Compound	Symmetry	Method	Result
C12H24HgI2O6	C2/m, No. 12	r2SCAN with spin–orbit coupling	VB spin splitting 0.00 meV; valence-band spin-splitting coefficient α 0.00 eV Å; conduction band spin-splitting energy 0.00 meV; CB spin-splitting coefficient α 0.00 eV Å
Ca4BiAsO	I4mm, No. 107	r2SCAN with spin–orbit coupling	VB spin splitting 0.00 meV; conduction band spin-splitting energy 0.00 meV
KNa5Se3	Cmcm	r2SCAN with spin–orbit coupling	VB spin splitting 0.00 meV; valence-band spin-splitting coefficient α 0.00 eV Å; conduction band spin-splitting energy 0.00 meV; CB spin-splitting coefficient α 0.00 eV Å
Pa2O5 (protactinium(V) oxide)	C2/c, No. 15	r2SCAN with spin–orbit coupling	VB spin splitting 0.00 meV; valence-band spin-splitting coefficient α 0.00 eV Å; conduction band spin-splitting energy 0.00 meV; CB spin-splitting coefficient α 0.00 eV Å
RaCaOsO6	P312, No. 149	r2SCAN with spin–orbit coupling	VB spin splitting 4 meV; valence-band spin-splitting coefficient α 0.10 eV Å; conduction band spin-splitting energy 2 meV; CB spin-splitting coefficient α 0.07 eV Å
TlGeBrF6	P1, No. 1	r2SCAN with spin–orbit coupling	VB spin splitting 24 meV; conduction band spin-splitting energy 7 meV; CB spin-splitting coefficient α 0.29 eV Å
Ba2CaB6O12	R-3c	r2SCAN with spin–orbit coupling	VB spin splitting 0.00 meV; valence-band spin-splitting coefficient α 0.00 eV Å; conduction band spin-splitting energy 0.00 meV; CB spin-splitting coefficient α 0.00 eV Å
SrYF5	P4/mmm	r2SCAN with spin–orbit coupling	VB spin splitting 0.00 meV; valence-band spin-splitting coefficient α 0.00 eV Å; conduction band spin-splitting energy 0.00 meV; CB spin-splitting coefficient α 0.00 eV Å
MgNiO3	R-3, No. 148	r2SCAN with spin–orbit coupling	VB spin splitting 0.00 meV; valence-band spin-splitting coefficient α 0.00 eV Å; conduction band spin-splitting energy 0.00 meV; CB spin-splitting coefficient α 0.00 eV Å
Bi3O3(PO4)	C2/m, No. 12	r2SCAN with spin–orbit coupling	VB spin splitting 0.00 meV; valence-band spin-splitting coefficient α 0.00 eV Å; conduction band spin-splitting energy 0.00 meV; CB spin-splitting coefficient α 0.00 eV Å
CsTl2BiBr6	R3, No. 146	r2SCAN with spin–orbit coupling	VB spin splitting 61 meV; valence-band spin-splitting coefficient α 0.31 eV Å; conduction band spin-splitting energy 200 meV
Ba2TeO5	C2/c, No. 15	r2SCAN with spin–orbit coupling	VB spin splitting 0.00 meV; valence-band spin-splitting coefficient α 0.00 eV Å; conduction band spin-splitting energy 0.00 meV; CB spin-splitting coefficient α 0.00 eV Å
SrYCuSeS2	Cmcm, No. 63	r2SCAN with spin–orbit coupling	VB spin splitting 0.00 meV; valence-band spin-splitting coefficient α 0.00 eV Å; conduction band spin-splitting energy 0.00 meV; CB spin-splitting coefficient α 0.00 eV Å
Cs2Pb2S3	P21/c	r2SCAN with spin–orbit coupling	VB spin splitting 0.00 meV; valence-band spin-splitting coefficient α 0.00 eV Å; conduction band spin-splitting energy 0.00 meV; CB spin-splitting coefficient α 0.00 eV Å
C14H14N2O3	P-1	r2SCAN with spin–orbit coupling	VB spin splitting 0.00 meV; valence-band spin-splitting coefficient α 0.00 eV Å; conduction band spin-splitting energy 0.00 meV; CB spin-splitting coefficient α 0.00 eV Å
NaTiIO6	P-31c, No. 163	r2SCAN with spin–orbit coupling	VB spin splitting 0.00 meV; valence-band spin-splitting coefficient α 0.00 eV Å; conduction band spin-splitting energy 0.00 meV; CB spin-splitting coefficient α 0.00 eV Å
Ba2HTeF	I-4m2	r2SCAN with spin–orbit coupling	VB spin splitting 0.00 meV; conduction band spin-splitting energy 0.00 meV
Rb2CdPb	Cmcm, No. 63	r2SCAN with spin–orbit coupling	VB spin splitting 0.00 meV; valence-band spin-splitting coefficient α 0.00 eV Å; conduction band spin-splitting energy 0.00 meV; CB spin-splitting coefficient α 0.00 eV Å
MgI2 (magnesium iodide)	R-3m, No. 166	r2SCAN with spin–orbit coupling	VB spin splitting 0.00 meV; valence-band spin-splitting coefficient α 0.00 eV Å; conduction band spin-splitting energy 0.00 meV; CB spin-splitting coefficient α 0.00 eV Å
Sr(OH)I·4H2O	P-1, No. 2	r2SCAN with spin–orbit coupling	VB spin splitting 0.00 meV; valence-band spin-splitting coefficient α 0.00 eV Å; conduction band spin-splitting energy 0.00 meV; CB spin-splitting coefficient α 0.00 eV Å
Cs2YbFe(CN)6	Fm-3m, No. 225	r2SCAN with spin–orbit coupling	VB spin splitting 0.00 meV; valence-band spin-splitting coefficient α 0.00 eV Å; conduction-band spin-orbit splitting ΔSO 0.061 eV; conduction band spin-splitting energy 0.00 meV; CB spin-splitting coefficient α 0.00 eV Å
La3AlS6	Cmc21, No. 36	r2SCAN with spin–orbit coupling	VB spin splitting 0.00 meV; conduction band spin-splitting energy 0.00 meV
CsTlGeBr4	I4mm, No. 107	r2SCAN with spin–orbit coupling	VB spin splitting 0.00 meV; conduction band spin-splitting energy 0.00 meV; CB spin-splitting coefficient α 0.27 eV Å
Ba3V2S8	R-3m, No. 166	r2SCAN with spin–orbit coupling	VB spin splitting 0.00 meV; valence-band spin-splitting coefficient α 0.00 eV Å; conduction band spin-splitting energy 0.00 meV; CB spin-splitting coefficient α 0.00 eV Å